DFT results

Sc6P2TeSe3 (C2/m, monoclinic); hybrid DFT (HSE06); calculated E_gap with SO coupling 0.00 eV
LuNa9Si4S12 (C2, monoclinic); hybrid DFT (HSE06); calculated E_gap with SO coupling 3.80 eV
AlPtNiLa (R3m, rhombohedral); DFT (r2SCAN); calculated E_gap with SO coupling 0.00 eV
tetragonal OsCoSr2O6; DFT (r2SCAN); calculated E_gap with SO coupling 0.00 eV
Zn2Au8Cr (C2/m, monoclinic); DFT (r2SCAN); calculated E_gap with SO coupling 0.00 eV
Au8Ta (I4/mmm, tetragonal); DFT (r2SCAN); calculated E_gap with SO coupling 0.00 eV
Sn4NiCoLa2 (Amm2, orthorhombic); DFT (r2SCAN); calculated E_gap with SO coupling 0.00 eV
Hf2Ni3AuAl2 (P3m1); DFT (r2SCAN); calculated E_gap with SO coupling 0.00 eV
Pd2TeSe6 (P-31m, trigonal); hybrid DFT (HSE06); calculated E_gap with SO coupling 0.00 eV
La2InTe (Cmcm); r²SCAN+rVV10; calculated E_gap with SO coupling 0.00 eV
Ba3Al2SnSi (Imm2); DFT (r2SCAN); calculated E_gap with SO coupling 0.00 eV
BaIrSi (Cmce); DFT (r2SCAN); calculated E_gap with SO coupling 0.00 eV
SnRhPt2 (P4/mmm, tetragonal); DFT (r2SCAN); calculated E_gap with SO coupling 0.00 eV
V4Bi3GdO16 (C222, orthorhombic); hybrid DFT (HSE06); calculated E_gap with SO coupling 3.76 eV
Ag0.375Cu0.625InSe2 (I-42d), random alloy; hybrid DFT (HSE06); calculated E_gap with SO coupling 0.77 eV; calculated E_g bowing factor 0.08 eV
Ta3AlC2 (P63/mmc); DFT (r2SCAN); calculated E_gap with SO coupling 0.00 eV